Calculated properties

CoAgInSb in P2/m, no. 10 / PBEsol / unit-cell volume: 153.7 Å³ / number of formula units Z: 2
rock-salt silver monochloride in Fm-3m, no. 225 / PET-OMat-S (machine-learned potential) / unit-cell volume (8 atoms): 175.9 Å³
In<sub>3</sub>AlAs<sub>3</sub>Sb in Pm, no. 6 / PET-MAD-S 1.6 (machine-learned potential) / unit-cell volume: 228.0 Å³ / number of formula units Z: 1
titanite-type CaSi2O5 in C2/c / BLYP / unit-cell volume: 338.6 Å³ / number of formula units Z: 4 / volume per atom: 10.58 Å³
ZrPtS<sub>3</sub>Se in Pm, no. 6 / rev-vdW-DF2 / unit-cell volume (6 atoms): 127.0 Å³
Nb<sub>2</sub>NiTe<sub>5</sub> in Cmcm, no. 63 / r2SCAN+rVV10 / unit-cell volume: 857.9 Å³ / number of formula units Z: 4
NaErTe<sub>2</sub> in R-3m, no. 166 / r2SCAN+rVV10 / unit-cell volume (hexagonal axes, Z = 3): 366.4 Å³
SrCaO<sub>2</sub> in R-3m, no. 166 / r²SCAN / unit-cell volume (hexagonal axes): 185.2 Å³ / number of atoms in the cell: 12
YInSe<sub>3</sub> in P2<sub>1</sub>/m, no. 11 / rev-vdW-DF2 / unit-cell volume: 303.9 Å³ / number of formula units Z: 2
LiCoGe<sub>2</sub>O<sub>6</sub> in C2/c, no. 15 / PBE+U / unit-cell volume: 459.2 Å³ / number of formula units Z: 4
Sr<sub>2</sub>B in P6<sub>3</sub>/mmc, no. 194 / r²SCAN / unit-cell volume (12 atoms): 461.2 Å³
Na2InH5 in P4/mmm / r2SCAN0 / unit-cell volume (8 atoms): 117.3 Å³
ZrIrZn in Cmcm, no. 63 / r²SCAN / unit-cell volume: 204.7 Å³ / number of atoms in the cell: 12
antiperovskite Er<sub>3</sub>TlC / r²SCAN / unit-cell volume: 112.8 Å³ / number of formula units Z: 1
Rb<sub>3</sub>TaO<sub>8</sub> in I-42m, no. 121 / PET-OMat-S (machine-learned potential) / unit-cell volume: 423.6 Å³ / number of formula units Z: 2
Pb<sub>5</sub>Sn<sub>2</sub>Se<sub>7</sub> in C2/m, no. 12 / PBEsol / unit-cell volume: 779.5 Å³ / number of formula units Z: 2
CaTi<sub>2</sub>O<sub>5</sub> in P-1, no. 2 / SevenNet-0 (machine-learned potential) / unit-cell volume: 204.6 Å³ / number of atoms in the cell: 16
NdY<sub>3</sub>S<sub>6</sub> in P2<sub>1</sub>/m, no. 11 / MACE-MPA-0 (machine-learned potential) / unit-cell volume (Z = 2): 478.7 Å³ / volume per atom: 23.94 Å³
ZrFeOs2B2 in Cmmm / MACE-MPA-0 (machine-learned potential) / unit-cell volume: 146.3 Å³ / number of formula units Z: 2
Ag<sub>2</sub>MgSnSe<sub>4</sub> in I-42m, no. 121 / r2SCAN+rVV10 / unit-cell volume: 431.5 Å³ / number of formula units Z: 2
Ca<sub>2</sub>Au<sub>2</sub>Ag<sub>2</sub>SiGe<sub>3</sub> in C2, no. 5 / r²SCAN / unit-cell volume: 398.9 Å³ / number of formula units Z: 2 / volume per atom: 19.95 Å³
GeC3O8 in C2 / SCAN / unit-cell volume: 209.9 Å³ / number of formula units Z: 2
Sn<sub>2</sub>S<sub>3</sub>Se in P3m1, no. 156 / rev-vdW-DF2 / unit-cell volume (12 atoms): 286.3 Å³
CsCdIrCl6 in P312 / vdW-DF-cx / unit-cell volume (Z = 1): 276.9 Å³ / volume per atom: 30.77 Å³